DFT results

CoFNa2O4P (space group Pbcn, no. 60) by r2SCAN+U -> average volume of sodium atoms by Bader partitioning 8.2 Å3, average volume of cobalt atoms by Bader partitioning 9.5 Å3, average volume of phosphorus atoms by Bader partitioning 2.8 Å3, average volume of oxygen atoms by Bader partitioning 15.9 Å3, average volume of fluorine atoms by Bader partitioning 12.1 Å3
cubic double perovskite AlO6SbSr2 by r2SCAN -> dE_g/dP 68.7 meV/GPa, calculated band-gap deformation potential dE_g/d ln V -12.2 eV, calculated derivative of the smallest direct gap with respect to ln V -12.2 eV, hydrostatic bulk modulus 177 GPa